Crystal; Symmetry; System; Method; Result
Ni2Ge; P63/mmc; -1% biaxial strain in the (11-20) plane; r²SCAN+rVV10; average volume per atom 11.3 Å^3/atom
cubic NbCo2Ag intermetallic; Pm-3m, no. 221; -; GGA-PBEsol; average volume per atom 13.5 Å^3/atom
monoclinic AgInF4 (silver indium fluoride); P21/c, no. 14; hole carriers; HSE06+SOC; "Seebeck coefficient at 900 K and a carrier concentration of 1e+18 cm⁻³ 799 μV/K; Seebeck coefficient at 900 K and a carrier concentration of 1e+19 cm⁻³ 601 μV/K; Seebeck coefficient at 900 K and a carrier concentration of 1e+20 cm⁻³ 402 μV/K; Seebeck coefficient at 900 K and a carrier concentration of 1e+21 cm⁻³ 203 μV/K"
Mg2HgCdS4; I-42m; electrons; HSE06+SOC; "Seebeck coefficient at room temperature and a carrier concentration of 1e+18 cm⁻³ -301 μV/K; Seebeck coefficient at room temperature and a carrier concentration of 1e+19 cm⁻³ -126 μV/K; Seebeck coefficient at room temperature and a carrier concentration of 1e+20 cm⁻³ -33 μV/K"